Simulation summary

Within hybrid DFT (HSE06), RaSr2Po3 (P-3m1) is found to have a computed energy gap of 2.2 eV.
tetragonal La$_4$AsS$_7$ (#115) was studied in DFT (LDA), where its computed energy gap equals 0.0 eV.
Within hybrid DFT (HSE06), BaMgAu2In2 (P-3m1) is found to have a computed energy gap of 0.0 eV.
Within rVV10, Zr3SSe5 (P3m1) is found to have a computed energy gap of 0.3 eV.
tetragonal Sr$_3$ZnN$_2$O (#123) (at the lattice parameters of Ba$_3$ZnN$_2$O) was studied in r²SCANh, where its computed energy gap equals 1.4 eV.
The (101) surface of CrPt (P4/mmm) (13.0 Å film) was studied in DFT (PBEsol) (remark: not the ground state; doubtful), where its computed energy gap equals 0.0 eV.
Within DFT (PBEsol), rhombohedral CaPdZnGa (#160) is found to have a computed energy gap of 0.0 eV.
A random solid solution of Sr$_{0.5}$Ca$_{0.5}$V$_3$O$_7$ (#62) was studied in hybrid DFT (HSE06), where its computed energy gap equals 3.8 eV.
Within hybrid DFT (HSE06), triclinic LiGdP$_2$S$_6$ (#2) is found to have a computed energy gap of 3.3 eV.
Lu2UO6 (P42/mnm) was studied in hybrid DFT (HSE06), where its computed energy gap equals 3.9 eV.
monoclinic NbSi$_4$GeC$_4$ (#8) was studied in optB88-vdW, where its computed energy gap equals 0.0 eV.
Within r²SCAN+rVV10, OsNb3Mo2Te8 (P1) is found to have a computed energy gap of 0.0 eV.
tetragonal Ce$_{10}$S$_{19}$ (#86) was studied in DFT (r2SCAN), where its computed energy gap equals 0.0 eV.
Within hybrid DFT (HSE06), HfVO4 (C2/m) is found to have a computed energy gap of 3.0 eV.
monoclinic Na$_2$Li$_2$TiS$_2$O$_2$ (#12) (external pressure of 16 GPa) was studied in mBJ, where its computed energy gap equals 0.6 eV.
Within hybrid DFT (HSE06), monoclinic Cs$_2$ZnSnS$_4$ (#15) is found to have a computed energy gap of 2.6 eV.
tetragonal Co$_4$Fe$_3$Ni (#115) (external pressure of 6 GPa) was studied in DFT (r2SCAN), where its computed energy gap equals 0.0 eV.
tetragonal BaSrAg (#107) was studied in DFT (r2SCAN), where its computed energy gap equals 0.0 eV.
BeAg2GeO4 (I-4) was studied in r²SCAN+D3(BJ)-ATM, where its computed energy gap equals 1.0 eV.
C7H5BrN2 (P21/c) was studied in hybrid DFT (HSE06), where its computed energy gap equals 4.0 eV.
Within evGW0, B3 AlAs is found to have a computed energy gap of 2.5 eV. In experiments on it, the band gap is 2.23 eV (sphalerite, 298 K).
Within hybrid DFT (HSE06), cubic GaPaF$_6$ (#225) is found to have a computed energy gap of 3.8 eV.
Within DFT (PBEsol), Pd3Ag2Bi (Cmmm) (on the lattice of Pd3Ag2Sn) is found to have a computed energy gap of 0.0 eV.
monoclinic Sn$_2$GeO$_4$ (#14) was studied in hybrid DFT (HSE06), where its computed energy gap equals 2.5 eV.
K3HoSi3O9 (Pmn21) was studied in hybrid DFT (HSE06) (remark: 4f levels left out), where its computed energy gap equals 5.5 eV.
monoclinic BaAg$_2$F$_5$ (#12) was studied in hybrid DFT (HSE06), where its computed energy gap equals 0.0 eV.
orthorhombic FeSbSe (#31) was studied in hybrid DFT (HSE06), where its computed energy gap equals 0.0 eV.
tetragonal BaSr$_2$SnO (#123) was studied in WC, where its computed energy gap equals 0.0 eV.
Within DFT (r2SCAN), trigonal NpPtPH (#156) is found to have a computed energy gap of 0.0 eV.
Hf2N2Te (Immm) was studied in hybrid DFT (HSE06), where its computed energy gap equals 1.5 eV.
defect chalcopyrite CdAl2Te4 (I-4) was studied in vdW-DF3-opt2, where its computed energy gap equals 1.6 eV.
Within r²SCAN+rVV10, trigonal Cs$_3$Eu$_2$Cl$_9$ (#164) is found to have a computed energy gap of 0.1 eV.